crystal	space group	method	calculated band gap E_g [eV]
Zr2VW2ReO16	P1	HSE06 hybrid DFT	3.59
Hf2Au8Zn	Immm, #71	r2SCAN+SOC	0.00
PdPt5B2	Immm, #71	HSE06 hybrid DFT	0.00
CrH2C4PO4	Cmce	HSE06 hybrid DFT	3.14